rVV10 gives ZrSnSe2Te2 (C2/m, monoclinic) a volume of the unit cell (12 atoms) of 349.5 Å³.
GGA-PBEsol gives beta-antimony tetroxide a volume of the unit cell (24 atoms) of 306.2 Å³ and a volume per atom of 12.76 Å³.